Compound	Space group	Case	Method	Remark	Result	expt.
MnIr (112) (P4/mmm) on a LaAlO₃ (11-20) (R-3c) substrate	-	-	r2SCAN+rVV10 with HSE06 band edges	this method failed a lab check: a barrier's change between two metals on one substrate	electron barrier height 2.07 eV; hole barrier height 3.17 eV	-
Sr₄Zr₄O₁₁ (strontium zirconium oxide)	Pm	-	DFT-r2SCAN	-	linear strain along a (%) per 1% increase in volume 0.28; percent change in lattice parameter b per 1% change in volume 0.44; linear strain along c (%) per 1% increase in volume 0.28	-
GaSb₂ (gallium antimonide)	R-3m	-	r2SCAN+rVV10	-	E_form 0.08 eV/atom	-
B2 NaCl	Pm-3m	-	DFT-r2SCAN	-	formation energy relative to the convex hull 160 meV/atom; energy of cohesion 3.13 eV/atom; calculated density 2.34 g/cm^3	NaCl (Fm-3m): cohesive energy = 3.23 eV per atom (thermodynamic cycle), density = 2.18 g/cm³
intermetallic YPdPtSn	F-43m	-	DFT-r2SCAN	-	interband imaginary permittivity ε″ at 0.5 eV 71; interband imaginary permittivity ε″ at 0.75 eV 26; interband imaginary permittivity ε″ at 1 eV 18; interband imaginary permittivity ε″ at 1.25 eV 35; interband imaginary permittivity ε″ at 1.5 eV 28; interband imaginary permittivity ε″ at 2 eV 9.2	-
Br1 Ce2 S5 Sb1	P2₁/c	-	r2SCAN shifted to the HSE06 gap	-	calculated onset energy in excess of the band gap E_g 0.08 eV; lowest photon energy with direct absorption coefficient α_dir ≥ 10 μm⁻¹ 4.27 eV; α_direct at λ = 589 nm 0.00 per μm; ideal solar conversion efficiency of a 0.5 micron thick PV cell without phonon-assisted absorption 4.7 %	-
intermetallic ScZr₅Zn₄	P4/mmm	-	DFT-r2SCAN	-	unscreened Drude plasma energy 2.21 eV; minimum unscreened ħω_p over polarizations 1.42 eV; lowest plasmon frequency 15.12 eV; solar absorptivity of the opaque material 43 %; T_vis of a 10 nm film 19 %; spectral width of the indefinite-permittivity range 0.00 eV	-
α-quartz GeO₂	P3₁21	hafnium at the germanium position neighboring an oxygen monovacancy	DFT-r2SCAN	-	pair binding energy ((Hf_Ge-V_O)⁺² from Hf_Ge⁰ + V_O⁺², positive means attraction) 1.02 eV; pair binding energy ((Hf_Ge-V_O)⁰ from Hf_Ge⁰ + V_O⁰, positive means attraction) -0.55 eV	-
B1 La1 O5 Si1	P3₁	temperature: 300	Boltzmann equation in PET-MAD, on a structure that the potential relaxed and DFT didn't	-	directionally averaged lattice contribution to the thermal conductivity at 300 K (MLFF + BTE) 2.91 W m⁻¹ K⁻¹; largest eigenvalue of the κ_l tensor at 300 K (MLIP + BTE) 4.29 W m⁻¹ K⁻¹; phonon thermal conductivity κ_ph in the direction where it is lowest, from the Boltzmann equation with an ML potential at 300 K 2.22 W m⁻¹ K⁻¹; ratio of κ_L along the most conductive direction to that along the least conductive at 300 K (Boltzmann transport, ML interatomic potential) 1.93; directionally averaged lattice thermal conductivity κ_L of the isotopically pure crystal at 300 K from the phonon BTE with an ML potential 2.94 W m⁻¹ K⁻¹; mean ratio of phonon linewidth to phonon frequency at 300 K from the Boltzmann equation with MLIP force constants 1.80 %	-
As1 Fe1 O3	Pnma	-	DFT-HSE06	-	magnetic moment per atom 0.00 μ_B/atom	-
intermetallic MoPd₃Pt₄	I4/mmm	-	DFT-r2SCAN	-	unscreened Drude plasma energy 4.39 eV; minimum unscreened ħω_p over polarizations 3.66 eV; negative of the ratio of the real to the imaginary part of the permittivity at 633 nm 0.62; solar absorptivity of the opaque material 27 %; T_vis of a 10 nm film 15 %; spectral width of the indefinite-permittivity range 0.00 eV	-
Cu₂NiF₅ (copper nickel fluoride)	Cmcm	-	r2SCAN+U	-	bulk modulus B_0 76 GPa	-
largely disordered SrW on amorphous HfO2	-	-	r2SCAN with HSE06 band edges	a learned potential made the glass; doubtful	hole barrier height 4.571 eV	-
SnSeTe	P3m1	-	rVV10	-	softest optical mode frequency at q = 0 (negative if unstable) 96.80 cm-1	-
CaScS2F	P4/nmm	at 300 K	DFT-r2SCAN	-	a-axis phonon thermal conductivity κ_ph 8.3 W m⁻¹ K⁻¹; κ_L along b 8.3 W m⁻¹ K⁻¹; κ_L along c 3.8 W m⁻¹ K⁻¹	-
BaCoBi2	Cmcm	-	DFT (LDA)	-	calculated band-gap energy 0.00 eV	-
Y3CoNi2	P4/mmm	-	DFT-PBEsol	-	electronic density of states near the Fermi level (within about 0.4 eV) 0.668 states/eV per atom; spin polarisation near the Fermi level -2.31 %; maximum atom-resolved spin moment 0.599 Bohr magnetons	-
Cu4 P2 Sb1 Sr1	P4/mmm	-	DFT-r2SCAN	metallic, and in good metals electrons carry most of the heat	bulk-to-shear modulus ratio 1.98; longitudinal wave speed c_L 4.46 km/s; transverse sound velocity 2.45 km/s; average speed of sound 2.73 km/s; Debye characteristic temperature 312 K; minimum lattice thermal conductivity 0.76 W m⁻¹ K⁻¹	-
intermetallic Zr₆MoSn	Pm-3	-	DFT-HSE06	-	calculated band-gap energy 0.00 eV	-
CuNi2(SeO3)2Cl2	C2/m	-	DFT-HSE06	-	calculated band-gap energy 3.53 eV	-
intermetallic Ag₂Zn₂Al	C2/c	-	DFT-r2SCAN	-	reflectance at a wavelength of 450 nm 71 %; reflectance at a wavelength of 550 nm 65 %; reflectance at a wavelength of 633 nm 61 %; reflectance at a wavelength of 650 nm 60 %	-
Cr3Si-type Ta₃Pt	-	-	TASK	-	electronic density of states near the Fermi level (within about 0.4 eV) 0.873 states/eV per atom	-
ordered BeTe₀.₂₅Se₀.₇₅	Amm2	-	HLE16	-	⟨ε_∞⟩ 5.151; n_avg (long-wavelength limit, mean over directions) 2.270	-
Ca6 S1 Se3 Te2	C2/m	-	DFT-PBEsol	-	E_form -1.90 eV/atom	-
Mn3Pb	P63/mmc	-	DFT-HSE06	-	average volume per atom 19.8 Å³/atom	-
As1 Sb1 Ti1 Zr1	P6₃mc	-	DFT-r2SCAN	-	absolute value of eQV_zz/h at the titanium nucleus 8.75 MHz; highest ν_NQR(Ti) 1.88 MHz; zz component of the Sb electric-field-gradient tensor in its principal axis system -4.85 ×10²¹ V/m²; antimony electric field gradient (EFG) asymmetry parameter 0.00; absolute value of eQV_zz/h at the antimony nucleus 63.6 MHz; highest ν_NQR(Sb) 19.1 MHz	-
(001)-oriented 6-MnP₄ surface	-	P-terminated, with P and Mn beneath, from the bulk band edges	DFT-r2SCAN	-	VBM depth below vacuum 5.36 eV	-
LaY₂In₃O₉ (lanthanum yttrium indium oxide)	Pnma	-	DFT-HSE06	-	calculated minimum vertical gap between the valence and conduction bands 4.28 eV; calculated density 6.74 g/cm^3; E_hull (compound itself excluded from the hull) 45 meV/atom	-
chalcopyrite CuBSe₂	-	-4.5% biaxial strain in the (100) plane	DFT-HSE06	-	calculated smallest direct gap 2.049 eV; strain energy 34.04 meV/atom; average in-plane stress (tensile positive) -7.366 GPa	-
Ta3NbW2C3	P3m1	P3m1 order with 0% unlike pairs	r2SCAN+SOC	-	average volume per atom 13.4 Å³/atom	-
intermetallic SrIrAl₂	R-3m	-	DFT-r2SCAN	-	ρλ along the worst axis 209 ×10⁻¹⁶ Ω m²	-
Y₂NiN₂ (yttrium nickel nitride)	I4/mmm	-	DFT-r2SCAN	-	Drude plasma frequency 1.61 eV; Fermi-surface rms average of v_F 3.49 ×10⁵ m/s; product of resistivity and mean free path 72.4 ×10⁻¹⁶ Ω m²; minimum unscreened plasma frequency 1.20 eV; largest principal value of ω_p 2.21 eV; electrical resistivity times electron mean free path (ρ·λ) for transport along the best axis 40.5 ×10⁻¹⁶ Ω m²	-